DFT results

Formula & Space group & Functional & Result \\
\hline
scandium nickel germanide (Sc2Ni2Ge) & Immm & DFT-LDA & conventional cell volume 146.8 Å³; number of atoms in the cell 10 \\
pyrochlore La2Ti2O7 & - & MACE-MPA-0 (machine-learned potential) & conventional cell volume 1152 Å³; number of atoms in the cell 88; volume per atom 13.09 Å³ \\
Li2ScTa intermetallic & Pmm2 & GGA-PBE & conventional cell volume (4 atoms) 76.91 Å³ \\
titanium tin sulfide (Ti6Sn2S) & P-62m & r2SCAN meta-GGA & conventional cell volume (Z = 1) 154.6 Å³ \\
Cu2Cr2O7 & C2/m & GGA-PBEsol & conventional cell volume 274.1 Å³; number of atoms in the cell 22 \\
Co3NiIr2 intermetallic & Pm & r2SCAN meta-GGA & conventional cell volume 72.60 Å³; number of atoms in the cell 6 \\
WRe3S6Te2 & P3m1 & r2SCAN+rVV10 & conventional cell volume 237.9 Å³; number of formula units Z 1 \\
CoPdPt3Ni4 intermetallic & Fmm2 & GGA-PBEsol & conventional cell volume (Z = 4) 455.1 Å³ \\
Rh3In2S2 shandite & - & r2SCAN meta-GGA & conventional cell volume (hexagonal axes, 21 atoms) 374.9 Å³; volume per atom 17.85 Å³ \\
Cs2CaMgBi2 intermetallic & P-4m2 & GGA-PBEsol & conventional cell volume 242.0 Å³; number of atoms in the cell 6 \\
Al3GaSb3P & R3m & PET-OMat-S (machine-learned potential) & conventional cell volume (hexagonal axes) 662.8 Å³; number of formula units Z 3 \\
Dy2MnIr5B2 & P4/mbm & GGA-PBE & conventional cell volume 291.6 Å³; number of formula units Z 2 \\
Pb4CdS2Se3 & Cm & GGA-PBEsol & conventional cell volume (Z = 2) 520.1 Å³ \\
strontium copper oxide (SrCu7O12) & Im-3 & MACE-MPA-0 (machine-learned potential) & conventional cell volume (Z = 2) 404.7 Å³ \\
rubidium platinum phosphide (Rb2PtP2) & Cmcm & r2SCAN+rVV10 & conventional cell volume (Z = 4) 562.8 Å³ \\
barium strontium nickel fluoride (BaSrNiF6) & Aea2 & PBE+U & conventional cell volume (Z = 4) 604.8 Å³ \\
rhombohedral Sb & - & MACE-MPA-0 (machine-learned potential) & conventional cell volume (hexagonal axes) 194.2 Å³; number of atoms in the cell 6; volume per atom 32.37 Å³ \\
cubic K2Sn2O3 & - & r2SCAN+rVV10 & conventional cell volume 566.7 Å³; number of formula units Z 4 \\
CaSn2Sb & P4/mmm & PET-OMat-S (machine-learned potential) & conventional cell volume (Z = 1) 110.7 Å³; volume per atom 27.66 Å³ \\
Ti3Nb3Au2 intermetallic & R32 & GGA-PBEsol & conventional cell volume (hexagonal axes, 24 atoms) 399.6 Å³ \\
BaFe6As4O20 & Pm & r2SCAN+U & conventional cell volume (Z = 1) 466.2 Å³ \\
A15 Zr3Au & Pm-3n & r2SCAN meta-GGA & conventional cell volume (8 atoms) 167.1 Å³ \\
Pd4Ag3 intermetallic & I4/mmm & HSE06 hybrid DFT & conventional cell volume 223.9 Å³; number of atoms in the cell 14; volume per atom 15.99 Å³ \\
indium aluminum gallium phosphide (In3AlGa2P6) & P31m & GFN1-xTB (tight binding) & conventional cell volume (12 atoms) 287.4 Å³ \\